Calculated properties

Ca$_3$Ir$_2$Si$_4$ [No. 12] | r2SCAN meta-GGA | unit-cell volume 351.9 Å³ | number of formula units Z 2
Zr$_4$NiIrGe$_2$Si$_2$ [No. 8] | HSE06 hybrid DFT | unit-cell volume 334.9 Å³ | number of formula units Z 2
Pb2SnTiO6 [P4mm] | DFT-LDA | unit-cell volume 129.2 Å³ | number of atoms in the cell 10
CrAl$_4$ [No. 229] | MACE-MPA-0 (machine-learned potential) | unit-cell volume 182.4 Å³ | number of atoms in the cell 10
Na$_3$LiU$_3$Se$_8$ [No. 166] | r2SCAN+rVV10 | unit-cell volume (hexagonal axes, 45 atoms) 1195 Å³
Li$_3$CaSbO$_5$ [No. 2] | r2SCAN meta-GGA | unit-cell volume 217.6 Å³ | number of atoms in the cell 20
Rb$_2$K$_2$F$_5$ [No. 64] | r2SCAN meta-GGA | unit-cell volume 694.4 Å³ | number of formula units Z 4 | volume per atom 19.29 Å³
ZrGe [Pnma] | r2SCAN meta-GGA | unit-cell volume (8 atoms) 150.5 Å³
VMnNiGa [No. 216] | GGA-PBEsol | unit-cell volume (16 atoms) 186.6 Å³ | volume per atom 11.66 Å³
Ca$_4$CoO$_6$ [No. 167] | r2SCAN+rVV10 | unit-cell volume (hexagonal axes, 66 atoms) 785.4 Å³
Sc4In4Te7Se [R3m] | PET-OMAD-S (machine-learned potential) | unit-cell volume (hexagonal axes) 1376 Å³ | number of atoms in the cell 48
BeCu$_2$SnTe$_4$ [No. 121] | r2SCAN meta-GGA | unit-cell volume 432.4 Å³ | number of formula units Z 2
Ba$_2$ZrTiO$_6$ [No. 225] | MACE-MPA-0 (machine-learned potential) | unit-cell volume (40 atoms) 568.7 Å³
InMoW$_2$Se$_3$ [No. 11] | SevenNet-0 (machine-learned potential) | unit-cell volume 313.5 Å³ | number of formula units Z 2
Ba$_5$Mo$_2$Tc$_2$O$_{15}$ [No. 164] | r2SCAN+U | unit-cell volume (24 atoms) 328.8 Å³
zinc-blende ScN [No. 216] | r2SCAN0 | unit-cell volume (Z = 4) 115.6 Å³
perovskite KNiF3 [Pm-3m] | optB86b-vdW | unit-cell volume (5 atoms) 64.30 Å³
As$_2$Te$_3$ [No. 12] | HSE06+D3(BJ) | unit-cell volume 259.6 Å³ | number of formula units Z 2
CuNbO$_3$ [No. 161] | MACE-MPA-0+D3(BJ) (machine-learned potential) | unit-cell volume (hexagonal axes, Z = 6) 341.8 Å³
WP [No. 225] | PET-OMat-S (machine-learned potential) | unit-cell volume 123.4 Å³ | number of formula units Z 4
Sr$_4$RhTaO$_8$ [No. 12] | GGA-PBE | unit-cell volume (Z = 2) 410.0 Å³
LaYV2O8 [I-4m2] | vdW-DF-cx | unit-cell volume 340.5 Å³ | number of formula units Z 2
Sr2HfSnO6 [C2/m] | r2SCAN meta-GGA | unit-cell volume 269.4 Å³ | number of formula units Z 2
DyV$_6$P$_6$ [No. 191] | GGA-PBE | unit-cell volume (Z = 1) 180.4 Å³ | volume per atom 13.88 Å³